Computed values

r²SCAN+rVV10 predicts that CuNiAl4Ru4 (P4/m, #83) (remark: doubtful: it includes the strain energy of another functional's geometry) has an excess enthalpy over a mechanical mixture of P4/m CuAl2Ru2 and P4/m NiAl2Ru2 of 1.187 meV atom⁻¹.